DFT results

When MgWRh2 (space group P4/mmm) is calculated with WC, the cell volume is 59.13 Å³, the number of atoms in the cell is 4 and the volume per atom is 14.78 Å³.

When InGa2N3 (space group C222) is calculated with PET-OMat-S (machine-learned potential), the unit-cell volume is 314.5 Å³, the number of atoms in the cell is 24 and the volume per atom is 13.11 Å³.